First-principles data

Task: estimate the r2SCAN meta-GGA result for KTaW2O9 [Cm].
Answer: volume of the conventional unit cell 373.9 Å³ and number of atoms in the cell 26